## ScNi₄Cu (space group F4̄3m)
r2SCAN meta-GGA results
remark: metallic, and in good metals electrons carry most of the heat
bulk over shear modulus: 1.94
longitudinal sound speed: 5.87 km/s
transverse sound speed: 3.25 km/s
mean sound speed: 3.62 km/s
Debye temperature: 467 K
minimum lattice thermal conductivity: 1.3 W/(m K)

## ScCo₆Al₅ (space group Cmmm)
r2SCAN meta-GGA results
remark: metallic, and in good metals electrons carry most of the heat
bulk over shear modulus: 1.31
longitudinal sound speed: 7.16 km/s
transverse sound speed: 4.41 km/s
mean sound speed: 4.86 km/s
Debye temperature: 632 K
minimum lattice thermal conductivity: 1.7 W/(m K)

## Zr₆RuRh (space group I4/mmm)
r2SCAN meta-GGA results
remark: metallic, and in good metals electrons carry most of the heat
bulk over shear modulus: 2.47
longitudinal sound speed: 4.93 km/s
transverse sound speed: 2.53 km/s
mean sound speed: 2.83 km/s
Debye temperature: 310 K
minimum lattice thermal conductivity: 0.75 W/(m K)

## MgCrVS₄ (space group Imma)
r2SCAN meta-GGA results
bulk over shear modulus: 3.38
longitudinal sound speed: 6.14 km/s
transverse sound speed: 2.83 km/s
mean sound speed: 3.19 km/s
Debye temperature: 355 K
minimum lattice thermal conductivity: 0.92 W/(m K)

## SrMg₂Al₉ (space group R3̄m)
r2SCAN meta-GGA results
remark: metallic, and in good metals electrons carry most of the heat
bulk over shear modulus: 2.79
longitudinal sound speed: 5.97 km/s
transverse sound speed: 2.94 km/s
mean sound speed: 3.30 km/s
Debye temperature: 365 K
minimum lattice thermal conductivity: 0.91 W/(m K)

## BaSrInNbO₆ (space group F4̄3m)
r2SCAN meta-GGA results
bulk over shear modulus: 1.92
longitudinal sound speed: 6.54 km/s
transverse sound speed: 3.63 km/s
mean sound speed: 4.04 km/s
Debye temperature: 499 K
minimum lattice thermal conductivity: 1.3 W/(m K)

## CdIn₂Se₄ (space group I4̄2m)
r2SCAN+rVV10 results
bulk over shear modulus: 2.17
longitudinal sound speed: 3.22 km/s
transverse sound speed: 1.72 km/s
mean sound speed: 1.92 km/s
Debye temperature: 188 K
minimum lattice thermal conductivity: 0.40 W/(m K)

## MgCo₂V₂O₈ (space group C2/m)
r2SCAN+U results
bulk over shear modulus: 2.14
longitudinal sound speed: 7.10 km/s
transverse sound speed: 3.81 km/s
mean sound speed: 4.26 km/s
Debye temperature: 570 K
minimum lattice thermal conductivity: 1.7 W/(m K)

## CuIn₂SbO₆ (space group R3)
r2SCAN meta-GGA results
bulk over shear modulus: 2.70
longitudinal sound speed: 5.35 km/s
transverse sound speed: 2.67 km/s
mean sound speed: 2.99 km/s
Debye temperature: 383 K
minimum lattice thermal conductivity: 1.1 W/(m K)

## Co(VO)₂(PO₄)₂·4H₂O (space group P1̄)
r2SCAN+U results
bulk over shear modulus: 3.22
longitudinal sound speed: 6.26 km/s
transverse sound speed: 2.93 km/s
mean sound speed: 3.30 km/s
Debye temperature: 461 K
minimum lattice thermal conductivity: 1.5 W/(m K)

## C₁₀H₄N₂S₆ (space group P1̄)
r2SCAN+rVV10 results
bulk over shear modulus: 1.65
longitudinal sound speed: 3.76 km/s
transverse sound speed: 2.18 km/s
mean sound speed: 2.42 km/s
Debye temperature: 300 K
minimum lattice thermal conductivity: 0.78 W/(m K)

## TiNbCo₂ (space group P4/mmm)
r2SCAN meta-GGA results
remark: metallic, and in good metals electrons carry most of the heat
bulk over shear modulus: 2.25
longitudinal sound speed: 6.09 km/s
transverse sound speed: 3.22 km/s
mean sound speed: 3.59 km/s
Debye temperature: 444 K
minimum lattice thermal conductivity: 1.2 W/(m K)

## MnIr₈ (space group I4/mmm)
r2SCAN meta-GGA results
remark: metallic, and in good metals electrons carry most of the heat
bulk over shear modulus: 1.58
longitudinal sound speed: 5.41 km/s
transverse sound speed: 3.17 km/s
mean sound speed: 3.52 km/s
Debye temperature: 434 K
minimum lattice thermal conductivity: 1.1 W/(m K)

## Zr2MnRh (space group P4/mmm)
r2SCAN meta-GGA results
remark: metallic, and in good metals electrons carry most of the heat
bulk over shear modulus: 2.68
longitudinal sound speed: 4.70 km/s
transverse sound speed: 2.34 km/s
mean sound speed: 2.63 km/s
Debye temperature: 299 K
minimum lattice thermal conductivity: 0.76 W/(m K)

## Co4ZnGa3 (space group P4/mmm)
r2SCAN meta-GGA results
remark: metallic, and in good metals electrons carry most of the heat
bulk over shear modulus: 1.66
longitudinal sound speed: 5.58 km/s
transverse sound speed: 3.23 km/s
mean sound speed: 3.59 km/s
Debye temperature: 470 K
minimum lattice thermal conductivity: 1.3 W/(m K)

## Ca2Al2SiO7 (space group P21)
r2SCAN meta-GGA results
bulk over shear modulus: 1.99
longitudinal sound speed: 7.71 km/s
transverse sound speed: 4.23 km/s
mean sound speed: 4.72 km/s
Debye temperature: 607 K
minimum lattice thermal conductivity: 1.7 W/(m K)

## SrY₃Zn₄ (space group P4/mmm)
r2SCAN meta-GGA results
remark: metallic, and in good metals electrons carry most of the heat
bulk over shear modulus: 1.74
longitudinal sound speed: 4.23 km/s
transverse sound speed: 2.41 km/s
mean sound speed: 2.68 km/s
Debye temperature: 277 K
minimum lattice thermal conductivity: 0.61 W/(m K)

## La₃Pd₂Au₄ (space group C2/m)
r2SCAN meta-GGA results
remark: metallic, and in good metals electrons carry most of the heat
bulk over shear modulus: 5.74
longitudinal sound speed: 2.93 km/s
transverse sound speed: 1.10 km/s
mean sound speed: 1.25 km/s
Debye temperature: 129 K
minimum lattice thermal conductivity: 0.34 W/(m K)

## C₂₂H₂₄N₂O₈ (space group P1̄)
r2SCAN+rVV10 results
bulk over shear modulus: 2.38
longitudinal sound speed: 4.06 km/s
transverse sound speed: 2.11 km/s
mean sound speed: 2.36 km/s
Debye temperature: 339 K
minimum lattice thermal conductivity: 1.1 W/(m K)

## CaOsO₃ (space group Pnma)
r2SCAN meta-GGA results
bulk over shear modulus: 2.64
longitudinal sound speed: 6.10 km/s
transverse sound speed: 3.06 km/s
mean sound speed: 3.43 km/s
Debye temperature: 453 K
minimum lattice thermal conductivity: 1.3 W/(m K)

## Ba₃Sr₃Au₄ (space group Amm2)
r2SCAN meta-GGA results
remark: metallic, and in good metals electrons carry most of the heat
bulk over shear modulus: 2.49
longitudinal sound speed: 2.53 km/s
transverse sound speed: 1.29 km/s
mean sound speed: 1.45 km/s
Debye temperature: 132 K
minimum lattice thermal conductivity: 0.27 W/(m K)

## Y₂Cu₇Al (space group P4̄m2)
r2SCAN meta-GGA results
remark: metallic, and in good metals electrons carry most of the heat
bulk over shear modulus: 3.69
longitudinal sound speed: 4.64 km/s
transverse sound speed: 2.07 km/s
mean sound speed: 2.34 km/s
Debye temperature: 276 K
minimum lattice thermal conductivity: 0.77 W/(m K)

## Ag₇Zn₂Ga₂ (space group Imm2)
r2SCAN meta-GGA results
remark: metallic, and in good metals electrons carry most of the heat
bulk over shear modulus: 4.72
longitudinal sound speed: 3.65 km/s
transverse sound speed: 1.49 km/s
mean sound speed: 1.68 km/s
Debye temperature: 196 K
minimum lattice thermal conductivity: 0.56 W/(m K)

## TaCo₅Ga₄ (space group P4/mmm)
r2SCAN meta-GGA results
remark: metallic, and in good metals electrons carry most of the heat
bulk over shear modulus: 1.89
longitudinal sound speed: 5.41 km/s
transverse sound speed: 3.01 km/s
mean sound speed: 3.36 km/s
Debye temperature: 433 K
minimum lattice thermal conductivity: 1.2 W/(m K)

## wurtzite InN (space group P6₃mc)
r2SCAN meta-GGA results
bulk over shear modulus: 2.47
longitudinal sound speed: 5.61 km/s
transverse sound speed: 2.88 km/s
mean sound speed: 3.22 km/s
Debye temperature: 384 K
minimum lattice thermal conductivity: 1.0 W/(m K)
observed: Debye temperature 660 K (wurtzite, calorimetric, calorimetry)

## LaFe₆Sn₆ (space group P6/mmm)
r2SCAN meta-GGA results
remark: metallic, and in good metals electrons carry most of the heat
bulk over shear modulus: 1.71
longitudinal sound speed: 4.50 km/s
transverse sound speed: 2.58 km/s
mean sound speed: 2.87 km/s
Debye temperature: 324 K
minimum lattice thermal conductivity: 0.78 W/(m K)

## Ti₃Ir₂PdGaAl₂ (space group Amm2)
r2SCAN meta-GGA results
remark: metallic, and in good metals electrons carry most of the heat
bulk over shear modulus: 2.10
longitudinal sound speed: 5.69 km/s
transverse sound speed: 3.07 km/s
mean sound speed: 3.43 km/s
Debye temperature: 412 K
minimum lattice thermal conductivity: 1.1 W/(m K)

## CaMgGa₆ (space group Pmm2)
r2SCAN meta-GGA results
remark: metallic, and in good metals electrons carry most of the heat
bulk over shear modulus: 3.60
longitudinal sound speed: 3.84 km/s
transverse sound speed: 1.73 km/s
mean sound speed: 1.95 km/s
Debye temperature: 215 K
minimum lattice thermal conductivity: 0.56 W/(m K)

## V3O5F (space group Pmn21)
r2SCAN+U results
bulk over shear modulus: 2.03
longitudinal sound speed: 8.29 km/s
transverse sound speed: 4.52 km/s
mean sound speed: 5.04 km/s
Debye temperature: 691 K
minimum lattice thermal conductivity: 2.0 W/(m K)

## Y4GeAsSe2 (space group P2/m)
r2SCAN meta-GGA results
remark: metallic, and in good metals electrons carry most of the heat
bulk over shear modulus: 1.47
longitudinal sound speed: 5.13 km/s
transverse sound speed: 3.06 km/s
mean sound speed: 3.39 km/s
Debye temperature: 346 K
minimum lattice thermal conductivity: 0.74 W/(m K)

## SrLaNi₂Sn₄ (space group Amm2)
r2SCAN meta-GGA results
remark: metallic, and in good metals electrons carry most of the heat
bulk over shear modulus: 1.98
longitudinal sound speed: 4.14 km/s
transverse sound speed: 2.27 km/s
mean sound speed: 2.53 km/s
Debye temperature: 262 K
minimum lattice thermal conductivity: 0.58 W/(m K)

## La2RuGa2 (space group C2/m)
r2SCAN meta-GGA results
remark: metallic, and in good metals electrons carry most of the heat
bulk over shear modulus: 2.51
longitudinal sound speed: 3.72 km/s
transverse sound speed: 1.90 km/s
mean sound speed: 2.13 km/s
Debye temperature: 222 K
minimum lattice thermal conductivity: 0.51 W/(m K)